First-principles data

Crystal & Symmetry & Case & Functional & Result \\
\hline
CaTiPt2Sn & I-4m2 & on the lattice of CaTiPt2Al & HISS & lowest zone-center optical phonon frequency (negative if imaginary) 83.41 cm^-1 \\
La2MgNiO6 & R-3 & - & r2SCAN+U & calculated Eg 1.65 eV \\
Al3InSc2As6 & Pm, monoclinic & - & DFT-LDA & density of states within about 0.4 eV of the Fermi energy 0.323 states/eV per atom \\
La2RuPd & Fm-3m & (110) surface, 10.1 Å film & GGA-PBEsol & density of states within about 0.2 eV of the Fermi energy 0.659 states/eV per atom \\
NbTe2 & P-6m2, hexagonal & - & r2SCAN+D3(BJ)-ATM & density of states within about 0.4 eV of the Fermi energy 0.747 states/eV per atom \\
Fe2Y6Ge & Immm, orthorhombic & - & r²SCAN & ΔEf -0.16 eV/atom \\
Ba3Pd7Au2 & R-3m & - & r²SCAN & reflectivity for light of wavelength 450 nm 50 %; reflectivity for light of wavelength 550 nm 51 %; reflectivity for light of wavelength 633 nm 55 %; reflectivity for light of wavelength 650 nm 55 % \\
Pa2TeO8 & C2/m, monoclinic & - & r²SCAN & E above hull 0.0 meV per atom; atomization energy per atom 6.26 eV/atom; volumetric mass density 8.39 g cm⁻³; DFT+SOC formation energy -2.835 eV/atom \\
Ti5SiB2 & I4/mcm, tetragonal & - & r²SCAN & Re(ε) at 633 nm 4.0; imaginary relative permittivity (2nk) at 633 nm 21 \\
InAg3F8 & P1, triclinic & - & r²SCAN & E above hull 78 meV per atom; atomization energy per atom 3.23 eV/atom; volumetric mass density 4.80 g cm⁻³ \\
BaLiGe2 & Pnma, orthorhombic & - & HSE06 + spin-orbit coupling & σaa/τ at zero doping and T = 300 K 300 ×10¹⁸ per Ω m s; σaa/τ at zero doping and T = 600 K 290 ×10¹⁸ per Ω m s; σaa/τ at zero doping and T = 900 K 290 ×10¹⁸ per Ω m s; intrinsic b-axis conductivity per unit relaxation time (σb/τ) at T = 300 K 260 ×10¹⁸ per Ω m s; intrinsic b-axis conductivity per unit relaxation time (σb/τ) at T = 600 K 260 ×10¹⁸ per Ω m s; intrinsic b-axis conductivity per unit relaxation time (σb/τ) at T = 900 K 260 ×10¹⁸ per Ω m s \\
Zr4MnIr3 & I4/mmm & - & r²SCAN & resistivity × MFP, worst axis 16.9 ×10⁻¹⁶ Ω m²; transport spin polarization Pt 28 % \\
SnBaGeAs2 & P42mc, tetragonal & - & HSE & ΔEf -0.58 eV/atom \\
GaYBr & P-3m1, trigonal & - & r2SCAN+rVV10 & reflectivity for light of wavelength 450 nm 34 %; reflectivity for light of wavelength 550 nm 44 %; reflectivity for light of wavelength 633 nm 50 %; reflectivity for light of wavelength 650 nm 48 % \\
Bi2InRbCs2 & Ibam, orthorhombic & - & r2SCAN+rVV10 & average electron effective mass 0.13 m0 \\
pyrope garnet Al2Mg3Si3O12 & - & at 300 K & r²SCAN & CV/V 2.89 MJ/(m³ K); cubic-to-harmonic force ratio in percent at classical thermal displacements 12 \\